Calculated properties

crystal, space group, system, theory, remark, result
Si(001)/NiSi(001) heterointerface with Ge atoms occupying Si sites, -, 1.12×10¹⁴ per cm², HSE06 hybrid DFT, the contact is strongly strained; an idealized interface; the same calculation in r2SCAN failed its lab check, "energy with respect to the main interfacial site when replacing Si in the silicon interior 0.08 eV; energy for Si-site substitution in the third atomic layer of Si with respect to the main interfacial site 0.03 eV; relative energy (Si site in the 2nd Si atomic layer vs. main interface site) 0.02 eV; energy of the substitutional solute in the first atomic layer on the Si side, relative to the primary interface site 0.00 eV; relative energy (Si site in bulk-like NiSi vs. main interface site) 0.46 eV"
Bi2Na3Se6Tm, #12, -, r2SCAN+rVV10, 4f levels left out, E above hull 4 meV per atom; calculated density 6.07 g/cm^3; E_form (SOC) -1.186 eV atom⁻¹
Br6CeNa2Rb, #146, -, r2SCAN+U, -, E_form -2.01 eV atom⁻¹
AgSb2O6, C2/m, -, r2SCAN meta-GGA, -, ⟨V_Bader⟩(Ag) 15.8 Å^3; ⟨V_Bader⟩(Sb) 9.1 Å^3; ⟨V_Bader⟩(O) 13.5 Å^3
Co2Ga9Sc3, #71, -, r2SCAN meta-GGA, -, V_zz(Co) 1.74 ×10²¹ V/m²; cobalt electric field gradient (EFG) asymmetry parameter 0.15; absolute value of the nuclear quadrupole coupling constant of cobalt 17.6 MHz; highest ν_NQR(Co) 3.77 MHz
As3Ba2U, #12, -, r2SCAN+rVV10, -, magnitude of the spin contribution to the uranium magnetic moment in the presence of SOC 1.54 μB
(010) AgInMnTe3 surface, #8, "outermost layer AgInMnTe3, subsurface AgInMnTe3, from the bulk band edges", r2SCAN+rVV10, -, surface electron affinity 4.30 eV
(100) C3Cr2Sm2 surface, #12, "outermost layer Sm, subsurface Cr and, on the other side, outermost layer C, subsurface Sm", r2SCAN meta-GGA, -, average surface energy 1.93 J m⁻²; tensile surface stress averaged over both faces and all in-plane directions 1.0 N/m
P63/mmc Ti(0001) on Fm-3m CaF2(111), -, -, r2SCAN+rVV10, this method failed a lab check: work of separation, separation work 0.753 J m⁻²
Ge3O12Sb4, #220, positive charge carriers (holes), r2SCAN + spin-orbit coupling, -, "S (600 K, doping 1e+18 cm⁻³) 740 uV/K; S (600 K, doping 1e+19 cm⁻³) 542 uV/K; S (600 K, doping 1e+20 cm⁻³) 343 uV/K; S (600 K, doping 1e+21 cm⁻³) 143 uV/K"
Ca5SnTe6, #12, -, r2SCAN+rVV10, -, rms vibrational amplitude of calcium along a single axis at T = 298 K 0.114 Å; rms vibrational amplitude of tin along a single axis at T = 298 K 0.123 Å; rms vibrational amplitude of tellurium along a single axis at T = 298 K 0.106 Å
Al2B2CaO7, #155, -, r2SCAN meta-GGA, -, E above hull 28 meV per atom; cohesive energy per atom 6.52 eV atom⁻¹; calculated density 2.41 g/cm^3